First-principles data

When ZrNbB3 in Cmcm is calculated with r²SCAN, the conventional cell volume is 214.6 Å³ and the number of formula units Z is 4. When Sc4AuAlC2 in P-6m2 is calculated with r²SCAN, the cell volume V is 137.4 Å³ and the number of atoms in the cell is 8. When rhombohedral TiSn₃S₆Se₂ in R-3m is calculated with GGA-PBEsol, the unit cell volume (hexagonal axes) is 829.8 Å³, the number of atoms in the cell is 36 and the volume per atom is 23.05 Å³. When orthorhombic praseodymium orthochromite is calculated with PBE+U, the volume of the unit cell (20 atoms) is 242.8 Å³ and the volume per atom is 12.14 Å³. We ran r²SCAN on MnSnCl6 in P312 (remark: not the ground state) and found that its unit-cell volume (8 atoms) is 188.2 Å³. We ran r2SCAN+U on triclinic LaMoO₅ in P-1 and found that its conventional cell volume (Z = 4) is 390.9 Å³. We ran r2SCAN+rVV10 on fluorite cadmium difluoride in Fm-3m and found that its volume of the conventional unit cell is 154.4 Å³ and its number of atoms in the cell is 12. We ran r²SCAN on orthorhombic Mg₃FeRu₃Sb₂TeO₂₀ in Cmm2 and found that its volume of the unit cell is 649.2 Å³ and its number of atoms in the cell is 60.